First-principles data

Rh2MnO6 (P42/mnm, #136); r2SCAN+U; cell volume (Z = 2): 180.7 Å³
WMoO5 (Amm2, #38); rMS-RPBEl; volume of the conventional unit cell (14 atoms): 187.7 Å³; volume per atom: 13.41 Å³
SrSnS2 (P21/c); r2SCAN+rVV10; cell volume: 416.0 Å³; number of formula units Z: 4; volume per atom: 26.00 Å³
Al5In2BN8 (P3m1, #156); PET-MAD-S 1.6 (machine-learned potential); cell volume: 177.8 Å³; number of atoms in the cell: 16; volume per atom: 11.11 Å³
Be35SnC36N72 (I-42m, #121); DFT (r2SCAN); cell volume: 2785 Å³; number of atoms in the cell: 288
LaIrGa3 (I4mm); DFT (PBEsol); cell volume: 194.1 Å³; number of atoms in the cell: 10
TlCdInI2Br4 (C2); DFT (PBEsol); unit cell volume: 643.3 Å³; number of formula units Z: 2
La2HgSb4 (P-4m2); DFT (r2SCAN); cell volume V (Z = 1): 213.2 Å³
GaInRb2Se4 (I-42m, #121); MACE-MPA-0 (machine-learned potential); volume of the conventional unit cell: 506.4 Å³; number of formula units Z: 2; volume per atom: 31.65 Å³
ZnHg6S2Se5 (R3m, #160); r2SCAN+rVV10; volume of the unit cell (hexagonal axes, 42 atoms): 1135 Å³
AlGaSbBi (I212121); DFT (PBE); unit cell volume (Z = 4): 507.8 Å³
CsZn2AlS4 (Ima2); DFT (PBE); cell volume (Z = 4): 949.4 Å³
Ti2WB6 (R-3m); DFT (r2SCAN); volume of the conventional unit cell (hexagonal axes): 229.9 Å³; number of formula units Z: 3
1T-TiS2; optB86b-vdW; unit cell volume: 56.49 Å³; number of formula units Z: 1
BaB2S4 (R-3); r2SCAN+rVV10; unit cell volume (hexagonal axes, Z = 9): 1514 Å³
Li4CSe6O (P31m, #157); PBE+D3; cell volume V: 220.8 Å³; number of atoms in the cell: 12; volume per atom: 18.40 Å³
PtCdSbO6 (P-31c, #163); DFT (r2SCAN); unit-cell volume: 226.3 Å³; number of formula units Z: 2
W3Se2Te4 (P-6m2, #187); r2SCAN+rVV10; unit-cell volume: 223.3 Å³; number of atoms in the cell: 9
ScW (Cmmm); DFT (r2SCAN); cell volume: 72.72 Å³; number of formula units Z: 2
CoSn4 (Ccce); PET-OMat-S (machine-learned potential); unit cell volume (Z = 4): 458.6 Å³
Co3Ta2Si (P63/mmc, #194); DFT (r2SCAN); unit cell volume (12 atoms): 149.9 Å³; volume per atom: 12.49 Å³
Bi2GeTe4 (R-3m); HSE06+D3; cell volume (hexagonal axes): 638.0 Å³; number of formula units Z: 3
Li2Au4Y (I4/mmm, #139); PET-OMAD-S (machine-learned potential); cell volume (14 atoms): 248.1 Å³
Ti2BaPbO6 (P4/mmm, #123); DFT (PBEsol); unit cell volume: 122.8 Å³; number of atoms in the cell: 10; volume per atom: 12.28 Å³
Ir2Ni (P-3m1, #164); PET-OMat-S (machine-learned potential); unit cell volume (3 atoms): 40.37 Å³
CuAuZr4 (Cmmm, #65); r2SCAN+rVV10; unit cell volume: 241.5 Å³; number of atoms in the cell: 12; volume per atom: 20.12 Å³
PtMg7Bi16O48 (Fmmm, #69); r2SCANh; unit cell volume (288 atoms): 3658 Å³
NbMoAuAl5 (Pmm2); DFT (r2SCAN); conventional cell volume (8 atoms): 124.6 Å³
TlLu3C (Pm-3m, #221); LAK; cell volume V: 111.9 Å³; number of formula units Z: 1; volume per atom: 22.38 Å³
Pt5Sr3Ba (Amm2, #38); DFT (r2SCAN); cell volume: 461.3 Å³; number of atoms in the cell: 18
LiNO3 (R-3c, #167); MACE-MPA-0 (a learned potential that was trained on PBE), at its own relaxed structure and not DFT's; unit cell volume (hexagonal axes): 310.5 Å³; number of formula units Z: 6
Mn3O(SeO3)3 (C2/m); r2SCAN+U; cell volume V (Z = 4): 893.4 Å³